DFT results

| formula | functional | remark | result |
|---|---|---|---|
| wolframite-type NiWO4(120) on orthorhombic FeP2(010) | r2SCAN+rVV10 | - | work of interfacial separation 0.77 J m-2; minimum interfacial distance 1.59 Å; interfacial dipole energy -0.15 eV |
| interface between Cd(0001) and ZnO(10−10) | r2SCAN+rVV10 | this method failed a lab check: a work of adhesion's change between two substrates | work of separation (WoS) 0.96 J m-2; effective work of adhesion min(W_sep, 2γ_metal) 0.92 J m-2; wetting angle 0 degrees |
| orthorhombic Bi2S3(100) on tetragonal CuGaSe2(110) | r2SCAN+rVV10 | - | work of interfacial separation 0.375 J m-2; minimum interfacial distance 2.29 Å; interfacial dipole energy -0.711 eV |
| interface between NiAl(110) and Nb2C(01−11) | r2SCAN+rVV10 | - | work of separation (WoS) 3.30 J m-2; effective work of adhesion min(W_sep, 2γ_metal) 3.30 J m-2; wetting angle 49 degrees; metal–substrate distance 2.05 Å |
| orthorhombic BaCO3(001) on orthorhombic AlGaN2(010) [wurtzite (10-10)] | r2SCAN+rVV10 | - | work of interfacial separation 0.918 J m-2; minimum interfacial distance 2.09 Å; interfacial dipole energy -2.54 eV |
| cubic Ca(111) on trigonal CaCd2P2(0001) | r2SCAN+rVV10 | this method failed a lab check: work of separation | work of interfacial separation 1.60 J m-2 |
| Fm-3m NiSi2(111) on Fd-3m LiGa(111) | r2SCAN+rVV10 | - | work of interfacial separation 1.44 J m-2; minimum interfacial distance 2.50 Å; Φ(NiSi2) − Φ(LiGa) 1.43 eV |
| trigonal TiTe2(0001) on rhombohedral GeTe(11-20) | r2SCAN+rVV10 | this method failed a lab check: work of separation | work of interfacial separation 0.318 J m-2 |
| tetragonal InGaP2(100) [zincblende (110)] on orthorhombic SrSnO3(001) | r2SCAN+rVV10 | - | work of interfacial separation 1.60 J m-2; minimum interfacial distance 1.61 Å; interfacial dipole energy 0.42 eV |
| orthorhombic YCuS2(100) on post-perovskite CaPtO3(011) | r2SCAN+rVV10 | - | work of interfacial separation 1.53 J m-2; minimum interfacial distance 1.69 Å; interfacial dipole energy 0.23 eV |
| F-43m BeSe(111)B on R-3m BaTiF6(11-20), fit 4 | r2SCAN+rVV10 | - | work of interfacial separation 0.610 J m-2; minimum interfacial distance 1.54 Å; interfacial dipole energy 1.63 eV |
| α-Al(111) on monoclinic B4C(010) | r2SCAN+rVV10 | this method failed a lab check: work of separation | work of interfacial separation 3.25 J m-2 |
| cubic TiRu(110) on trigonal B2O3(01-11) | r2SCAN+rVV10 | this method failed a lab check: work of separation | work of interfacial separation 1.06 J m-2 |
| P-3m1 SiTe2(10-10) on Fm-3m PbSe(111), fit 3 | r2SCAN+rVV10 | this method failed a lab check: work of separation | work of interfacial separation 0.256 J m-2 |
| Fm-3m Cu(100) on Pnma CaZrO3(010) | r2SCAN+rVV10 | this method failed a lab check: work of separation | work of interfacial separation 1.37 J m-2 |
| rhombohedral Te4O9(0001) on cubic InSb(111)A | r2SCAN+rVV10 | - | work of interfacial separation 0.73 J m-2; minimum interfacial distance 2.00 Å |
| hexagonal AlN(11-20) on orthorhombic BiVO4(010) | r2SCAN+rVV10 | - | work of interfacial separation 2.12 J m-2; minimum interfacial distance 1.79 Å; interfacial dipole energy -1.08 eV |
| NaCl-type LaBi(100) on cubic NbO(100) | r2SCAN+rVV10 | - | work of interfacial separation 1.60 J m-2; minimum interfacial distance 2.71 Å; Φ(LaBi) − Φ(NbO) 0.807 eV |
| hexagonal Zr(0001) on orthorhombic AlGaN2(100) [wurtzite (11-20)], fit 4 | r2SCAN+rVV10 | this method failed a lab check: work of separation | work of interfacial separation 3.33 J m-2 |
| hexagonal AlN(10-10) on wurtzite-stannite Cu2CdSiS4(110) | r2SCAN+rVV10 | - | work of interfacial separation 0.912 J m-2; minimum interfacial distance 1.97 Å; interfacial dipole energy -0.690 eV |
| P63mc CdS(11-20) on C2/c Ta2O5(111) | r2SCAN+rVV10 | - | work of interfacial separation 0.668 J m-2; minimum interfacial distance 2.20 Å; interfacial dipole energy -0.152 eV |
| hexagonal Mg(10-11) on cubic InP(110), fit 3 | r2SCAN+rVV10 | this method failed a lab check: work of separation | work of interfacial separation 1.27 J m-2 |
| monoclinic HfO2(10-1) on orthorhombic SrGd2O4(001) | r2SCAN+rVV10 | - | work of interfacial separation 1.74 J m-2; minimum interfacial distance 2.04 Å; interfacial dipole energy 1.19 eV |
| I4/mcm Ir3Si(101) on P4/mmm FePt(101) | r2SCAN+rVV10 | - | work of interfacial separation 4.41 J m-2; minimum interfacial distance 2.54 Å; Φ(Ir3Si) − Φ(FePt) 0.352 eV |